DFT results

| Formula | Space group | Theory | Result |
|---|---|---|---|
| Cu2Na2NpTe4 | P-1 | r2SCAN+rVV10 | average volume per atom 27.1 Å^3/atom |
| NiPd2Pt2 | R-3m | r²SCAN | ρλ along the worst axis 19.8 ×10⁻¹⁶ Ω m²; spin polarization of the current 1 % |
| F-43m CdSe(100) on Pa-3 ZnSe2(100) | - | r2SCAN+rVV10 | work of separation (WoS) 0.538 J m⁻²; minimum atom–atom distance between film and substrate 2.89 Å; interface dipole potential step ΔV 0.0789 eV |
| PSe4Tb | P-1 | r2SCAN+rVV10 | effective mass of holes at 4° to the ac-plane normal 0.91 m0; effective mass of holes at 12° to the c-axis 1.8 m0; mh* (12° from a*) 4.8 m0 |